With r2SCAN with HSE06 band edges, we obtain for Pt3W on an a-Al2O3 substrate (remark: a learned potential made the glass; doubtful) a Schottky barrier height for holes of 3.259 eV. With r2SCAN with HSE06 band edges, we obtain for crystalline Nb3TiC4 on amorphous Al2O3 with 4.5 O/nm² between them (remark: a learned potential made the glass; doubtful) a Schottky barrier height for holes of 4.248 eV. Calculations on largely disordered W3Y on an a-HfO2 substrate with r2SCAN with HSE06 band edges (remark: a learned potential made the glass; doubtful) yield a Schottky barrier height for holes of 4.333 eV. Calculations on the Hf2Si(001)/PbBr2(100) interface with r2SCAN+rVV10 with HSE06 band edges (remark: this method failed a lab check: a barrier's change between two metals on one substrate) yield a Schottky barrier height for holes of 2.31 eV.